First-principles data

HfO2(100) [Pca21]/cubic BaTe(100) interface / r2SCAN+rVV10 with HSE06 band edges / band offset VBM(HfO2) − VBM(BaTe) -3.18 eV / band offset CBM(HfO2) − CBM(BaTe) 0.82 eV